With r2SCAN+U, we obtain for AcNiO3 in Pm-3m a net moment of 1.0 μB/formula unit.

Calculations on NaMnCd3P3 in R3m with r2SCAN+rVV10 yield a magnetic moment of 0.00 μB/formula unit.